Sr3Te4O11 in P-1 by DFT (r2SCAN) → highest longitudinal-optic (LO) polar mode frequency 794 cm^-1
Y3InO6 in R-3 by DFT (r2SCAN) → highest longitudinal-optic (LO) polar mode frequency 628 cm^-1